Computed values

* monoclinic Na3Bi2(BO3)3 [P21/c, monoclinic]: r²SCAN, on the structure from r²SCANh ε∞ (r2SCAN) 3.38